monoclinic Y2Mo4Cu3C3 (C2/c, No. 15) by r2SCAN => Y 4d partial density of states at the Fermi level per eV per Y atom 0.48, Mo 4d partial density of states at the Fermi level per eV per Mo atom 0.83, Cu 3d partial density of states at the Fermi level per eV per Cu atom 0.14, C 2p partial density of states at the Fermi level per eV per C atom 0.11
K4Ba2GeP4 (Cc) by r²SCAN+rVV10 => conduction-band effective mass 5° off the bc-plane normal 0.26 m₀, electron effective mass along b 0.28 m₀, me* at 5° from c 0.50 m₀
orthorhombic Sr6PtAg5 (Cmmm, No. 65) by r2SCAN => ε″ (interband, 0.5 eV) 15, ε″ (interband, 0.75 eV) 4.7, ε″ (interband, 1 eV) 2.4, ε″ (interband, 1.25 eV) 2.8, ε″ (interband, 1.5 eV) 5.6, ε″ (interband, 2 eV) 11
orthorhombic LiFePO4 (Pnma, No. 62) by r²SCAN+U shifted to the HSE06 gap => static refractive index n(0) 1.71, ε∞ 2.91, refractive index at 589 nm 1.72, double refraction at long wavelengths 0.066, birefringence at 589 nm 0.071, Abbe coefficient 55; vs experiment: refractive index = 1.702 (triphylite, at 589 nm, greatest principal value), size of the birefringence = 0.008 (triphylite)
orthorhombic AuInGa2O6 (Cmmm, No. 65) by r2SCAN => ΔEf -1.5 eV/atom
C29H29NO8S2 (P1) by r²SCAN+rVV10 => K/G 3.49, speed of sound (longitudinal) 3.41 km/s, vt 1.55 km/s, vm 1.75 km/s, Debye temperature θD 244 K, amorphous limit of the lattice thermal conductivity 0.79 W/(m K)
orthorhombic YAlO3(001) on body-centered cubic Mo(110) by r²SCAN+rVV10 (remark: this method missed its lab check) => static εzz of the film (z along the normal) 17.3
tetragonal Mg3Zn3Y4Mn2 (I4/mmm, No. 139) by AM05 => density of electronic states g(E) within roughly 0.4 eV on either side of the Fermi level 0.888 states/eV per atom, near-EF spin polarization -17.48 %, largest single-site spin moment (m_max) 3.538 μB
monoclinic Ba2BSe4 (P21/m, No. 11) by r²SCAN+rVV10 => electronic density of states at the Fermi level N(EF) 0.087 per eV per atom
orthorhombic Cd2Mg2S3Se (Pmm2, No. 25) by PBEsol => static dielectric constant 8
Y(CN2)F (P21/m), N on F's site by r²SCAN with HSE06 band edges => zero-phonon line (ZPL) for hole capture at q = -1 2.42 eV
trigonal InSiO3 (P-31m, No. 162), -2% [1-100] uniaxial strain by HSE06 => calculated direct band gap 3.616 eV, harmonic average of the effective mass of holes over crystal directions 0.957 m₀, strain energy 3.632 meV atom⁻¹, longitudinal stress in uniaxial tension (+) or compression (−) -4.162 GPa
BaAu2 (P6/mmm), electrons by r²SCAN with spin–orbit coupling (remark: The undoped crystal's own electrons and holes change the coefficient by 10 μV/K or more up to 10²¹ per cm³ at 300 K, up to 10²¹ at 600 K and up to 10²¹ at 900 K, and the second set's often at heavier doping and lower temperature too. Those values hang on the overlap, and on giving electrons and holes the same relaxation time. r2SCAN can close a real gap. HSE06 gives these bands no gap) => absolute Seebeck coefficient S(T = 300 K) at doping level N = 1e+18 cm⁻³ -7 uV/K, absolute Seebeck coefficient S(T = 300 K) at doping level N = 1e+19 cm⁻³ -7 uV/K, absolute Seebeck coefficient S(T = 300 K) at doping level N = 1e+20 cm⁻³ -7 uV/K, absolute Seebeck coefficient S(T = 300 K) at doping level N = 1e+21 cm⁻³ -6 uV/K
hexagonal Sc2HfAl6 (P6/mmm, No. 191) by r2SCAN => (ρλ)_max (worst transport axis) 32.6 ×10⁻¹⁶ Ω m²
rhombohedral BaCd(CO3)2 (R-3, No. 148) by r2SCAN => volume per atom 14 Å3/atom
Ti4Al3 (P6/mmm) by r2SCAN => plasma energy 3.54 eV, root-mean-square Fermi velocity 3.98 ×10⁵ m/s, ρ0λ product 16.6 ×10⁻¹⁶ Ω m², minimum plasma frequency 3.01 eV, highest plasma frequency ωp in any direction 4.42 eV, product of resistivity and electron mean free path along the most favourable axis 11.6 ×10⁻¹⁶ Ω m²